formula; space group; measured; method; remark; result
hcp Re; -; resistivity = 18.6 μΩ cm (273 K); PBEsol+SOC; -; resistivity ρ at 300 K 14.0 μΩ·cm
LuScO2S; P4mm; -; r²SCAN; without LO-TO splitting; highest phonon wavenumber at q = 0 (without LO–TO splitting) 598 1/cm